Ga0.8125In0.1875P/GaP heterojunction (substrate: GaP(001)) | HSE06 + spin-orbit coupling | electron barrier from the first layer into the second layer 0.053 eV | hole barrier from the first layer into the second layer 0.091 eV | calculated bandgap of the first layer 2.075 eV | calculated bandgap of the second layer 2.218 eV
Cs2RuBr5Cl (I4mm) | r²SCAN+rVV10 | maximum integrated spin magnetization within an atomic sphere 1.36 μB
tungsten dioxide (WO2) (R3m) | SevenNet-0+D3(BJ) (machine-learned potential) | lowest zone-center optical phonon frequency (negative if imaginary) 271.4 cm^-1
La3CrAlS7 (P63), neutral La vacancy, 24-atom cell | r2SCAN meta-GGA | calculated widest gap in the density of states around EF 1.459 eV | calculated gap between the highest occupied and lowest unoccupied levels 0.000 eV
CuPaS3 (Cmcm) | r²SCAN shifted to the HSE06 gap | n∞ 3.46 | ion-clamped dielectric constant 12.0 | RI at 589 nm 4.52 | long-wavelength Δn 0.131 | birefringence (λ = 589 nm) 0.741 | direct optical absorption onset E_onset at 1 μm⁻¹ 1.10 eV
Ag4ZrS4 (I-42m) | HSE06 hybrid DFT | calculated Eg^dir 2.86 eV | calculated band gap including spin-orbit coupling 2.24 eV
Cu2Ga2Te3S (C2) | HSE06 hybrid DFT | calculated band gap 1.5 eV
GeSeCl2 (Pnna) | r²SCAN+rVV10 | E_form -0.8 eV/atom
LiIBr2 (P63/mmc) | WC | E_form -1.0 eV/atom
HfO2 (Pca21), interstitial N, in the growth that favours it most | r²SCAN with HSE06 band edges (remark: further charges may be stable) | defect formation energy of the -3 charge state for EF at the valence band edge 15.47 eV
FeRh2Ir9 (P4/mmm) | r2SCAN meta-GGA | ρλ figure of merit along the worst transport axis 10.9 ×10⁻¹⁶ Ω m²
SrCdAsH (P63mc), at 300 K | r2SCAN meta-GGA | median MFP of heat-carrying phonons 31 nm | median phonon group velocity (heat-carrying modes) 2.3 km s⁻¹ | median relaxation time of heat-carrying phonons 12 ps